| crystal | space group | system | observed | functional | remark | result |
|---|---|---|---|---|---|---|
| alpha-CsCl | - | at 6 GPa | CsCl (B2, Pm-3m) at ambient pressure: heat capacity = 52.63 J/(mol K) (298 K); CsCl (CsCl type, Pm-3m) at ambient pressure: Grüneisen parameter = 2.043 (286 K); CsCl (Pm-3m) at ambient pressure: electronic permittivity = 2.62 (optical frequencies), linear thermal expansion coefficient = 53 10⁻⁶/K, standard entropy = 101.17 J/(mol K) (298 K); CsCl (cubic, Pm-3m) at ambient pressure: refractive index = 1.64 (single crystal, at 589 nm, 298 K) | PBEsol | - | mean electronic relative permittivity 3.419; mean linear thermal expansion coefficient at 300 K 17.63 10⁻⁶/K; mean Grüneisen parameter at 300 K 1.721; heat capacity at constant pressure at 300 K 49.68 J/(mol K); entropy at 298.15 K 83.64 J/(mol K); long-wavelength refractive index (mean over directions) 1.849 |
| B2 CaCd | - | - | - | PBEsol | - | mean linear thermal expansion coefficient at 300 K 20.43 10⁻⁶/K; mean Grüneisen parameter at 300 K 1.452; heat capacity at constant pressure at 300 K 50.76 J/(mol K); entropy at 298.15 K 89.62 J/(mol K) |
| wurtzite MnO | P6₃mc, No. 186 | - | MnO (Fm-3m): heat capacity = 44.76 J/(mol K) (298 K) | r2SCAN+U, quasi-harmonic to first order, at constant pressure | - | heat capacity at constant pressure at 300 K by r2SCAN+U 41.2 J/(mol K) |
| Rb₂K₇Cl₉ | Amm2, No. 38 | - | - | PET-MAD, harmonic (on a structure that the potential relaxed and DFT didn't) | - | ratio of the lowest phonon gap's upper edge to its lower (1 if there is no gap) by a learned potential 1; zero-point energy by a learned potential 20.9 meV per atom; vibrational entropy at 298 K by a learned potential 770 J/(mol K); harmonic heat capacity at 298 K by a learned potential 437 J/(mol K) |
| BeCN₂ | I4̄m2, No. 119 | - | - | PBEsol, harmonic | - | ratio of the lowest phonon gap's upper edge to its lower (1 if there is no gap) by PBEsol 1.11; zero-point energy by PBEsol 128.8 meV per atom; vibrational entropy at 298 K by PBEsol 40.8 J/(mol K); harmonic heat capacity at 298 K by PBEsol 54.0 J/(mol K) |
| ordered Cs₀.₂₅Rb₀.₇₅H | Pm3̄m, No. 221 | - | - | PET-OMAD-S (machine-learned potential) | doubtful | mean linear thermal expansion coefficient at 300 K 44.56 10⁻⁶/K; mean Grüneisen parameter at 300 K 1.008; heat capacity at constant pressure at 300 K 40.88 J/(mol K); entropy at 298.15 K 68.10 J/(mol K) |
| PdAuCu₆ | Fm3̄m, No. 225 | - | - | PBEsol | - | mean linear thermal expansion coefficient at 300 K 12.98 10⁻⁶/K; mean Grüneisen parameter at 300 K 2.141; heat capacity at constant pressure at 300 K 195.68 J/(mol K); entropy at 298.15 K 273.28 J/(mol K) |
| B1 AgBr | - | - | linear thermal expansion coefficient = 35 10⁻⁶/K (NaCl type), Grüneisen parameter = 2.28 (expansion), heat capacity = 52.38 J/(mol K) (cubic), standard entropy = 107.1 J/(mol K) (bromargyrite, 298 K) | PBEsol | - | mean linear thermal expansion coefficient at 300 K 27.15 10⁻⁶/K; mean Grüneisen parameter at 300 K 2.411; heat capacity at constant pressure at 300 K 52.10 J/(mol K); entropy at 298.15 K 103.18 J/(mol K) |
| Sc₄SN₃ | Pm3̄m, No. 221 | - | - | PBE | - | mean linear thermal expansion coefficient at 300 K 14.64 10⁻⁶/K; mean Grüneisen parameter at 300 K 2.717; heat capacity at constant pressure at 300 K 171.20 J/(mol K); entropy at 298.15 K 165.68 J/(mol K) |
| Ag | Fm-3m | at 9 GPa | Ag (Fm-3m) at ambient pressure: linear thermal expansion coefficient = 19.3 10⁻⁶/K (273 to 373 K), Grüneisen parameter = 2.5 (298 K, thermal expansion), heat capacity = 25.3 J/(mol K) (bulk); Ag (cubic, Fm-3m) at ambient pressure: standard entropy = 43 J/(mol K) (298 K) | PBE | - | mean linear thermal expansion coefficient at 300 K 13.10 10⁻⁶/K; mean Grüneisen parameter at 300 K 2.255; heat capacity at constant pressure at 300 K 24.95 J/(mol K); entropy at 298.15 K 39.65 J/(mol K) |
| K₂MnSe₄ | I4̄2d, No. 122 | - | - | a learned potential, harmonic, on a structure that the potential relaxed and DFT didn't | - | ratio of the lowest phonon gap's upper edge to its lower (1 if there is no gap) by a learned potential 1.16; zero-point energy by a learned potential 23.0 meV per atom; vibrational entropy at 298 K by a learned potential 305.9 J/(mol K) |
| Cu₂HgIn₃ | Pmma, No. 51 | - | - | a learned potential, quasi-harmonic to first order, at constant pressure, on a structure that the potential relaxed and DFT didn't | - | heat capacity at constant pressure at 300 K by a learned potential 151.2 J/(mol K) |
| VW | Pm3̄m, No. 221 | - | - | PET-OMAD-S (machine-learned potential) | - | mean linear thermal expansion coefficient at 300 K 6.255 10⁻⁶/K; mean Grüneisen parameter at 300 K 1.642; heat capacity at constant pressure at 300 K 46.36 J/(mol K); entropy at 298.15 K 58.96 J/(mol K) |
| Sr₂Y₅As₄ | P3̄m1, No. 164 | element: Sr | - | a learned potential, harmonic, at constant volume, on a structure that the potential relaxed and DFT didn't | - | harmonic heat capacity at 298 K by a learned potential 263 J/(mol K) |
| Ta₂NbN₃ | P6̄m2, No. 187 | - | - | PET-OMAD-S (machine-learned potential) | - | entropy at 298.15 K 106.20 J/(mol K) |
| ScAl₂In | P4/mmm, No. 123 | - | - | PBEsol | - | mean linear thermal expansion coefficient at 300 K 14.54 10⁻⁶/K; mean Grüneisen parameter at 300 K 1.742; heat capacity at constant pressure at 300 K 95.36 J/(mol K); entropy at 298.15 K 118.12 J/(mol K) |
| RbLuS2 | R-3m | - | - | PBEsol | - | entropy at 298.15 K 143.16 J/(mol K) |
| NaLi3Te2 | Pn-3m | - | - | PBEsol | - | mean electronic relative permittivity 4.850; mean linear thermal expansion coefficient at 300 K 25.99 10⁻⁶/K; mean Grüneisen parameter at 300 K 1.272; heat capacity at constant pressure at 300 K 143.34 J/(mol K); entropy at 298.15 K 203.70 J/(mol K); long-wavelength refractive index (mean over directions) 2.202 |
| rock-salt SnSe | Fm3̄m, No. 225 | - | SnSe (Pnma): standard entropy = 88.7 J/(mol K) (298 K); SnSe (α, Pnma): heat capacity = 51.91 J/(mol K) (298.15 K) | PBEsol | - | mean linear thermal expansion coefficient at 300 K 19.86 10⁻⁶/K; mean Grüneisen parameter at 300 K 2.170; heat capacity at constant pressure at 300 K 50.90 J/(mol K); entropy at 298.15 K 93.54 J/(mol K) |
| ferroelectric LiNbO₃ | - | at 8 GPa | LiNbO3 (R3c) at ambient pressure: linear thermal expansion coefficient = 10 10⁻⁶/K (273 to 673 K, mean linear coefficient), heat capacity = 93 J/(mol K) (single crystal, 298 K, congruent composition, Li/Nb = 0.944); LiNbO3 (hexagonal, R3c) at ambient pressure: standard entropy = 85.4 J/(mol K) (298 K) | PBEsol | - | lowest optical phonon at the zone centre (negative if imaginary) 165.6 cm⁻¹; mean linear thermal expansion coefficient at 300 K 8.148 10⁻⁶/K; mean Grüneisen parameter at 300 K 1.202; heat capacity at constant pressure at 300 K 92.40 J/(mol K); entropy at 298.15 K 80.15 J/(mol K) |
| PrPd2Hg6Bi | I4/mmm | - | - | a learned potential, quasi-harmonic to first order, at constant pressure, on a structure that the potential relaxed and DFT didn't | - | heat capacity at constant pressure at 300 K by a learned potential 253 J/(mol K) |
| ordered InSb₀.₇₅As₀.₂₅ | P4̄3m, No. 215 | - | - | PET-OMAD-S (machine-learned potential) | - | mean linear thermal expansion coefficient at 300 K 6.949 10⁻⁶/K; mean Grüneisen parameter at 300 K 0.753; heat capacity at constant pressure at 300 K 48.42 J/(mol K); entropy at 298.15 K 86.04 J/(mol K) |
| CsAc₂CuS₄ | Cmcm, No. 63 | element: Cu | - | PBEsol, harmonic | - | ratio of the lowest phonon gap's upper edge to its lower (1 if there is no gap) by PBEsol 1.12; zero-point energy by PBEsol 27.0 meV per atom; vibrational entropy at 298 K by PBEsol 312.0 J/(mol K); mean frequency of Cu's vibrations by PBEsol 99 cm⁻¹; mean force constant of Cu by PBEsol 45 N/m; root-mean-square displacement of Cu along one axis at 0 K by PBEsol 0.0563 Å |
| ordered Sc₀.₂₅In₀.₇₅N | Pm3̄m, No. 221 | - | - | PET-OMAD-S (machine-learned potential) | - | mean linear thermal expansion coefficient at 300 K 10.47 10⁻⁶/K; mean Grüneisen parameter at 300 K 2.032; heat capacity at constant pressure at 300 K 42.38 J/(mol K); entropy at 298.15 K 44.86 J/(mol K) |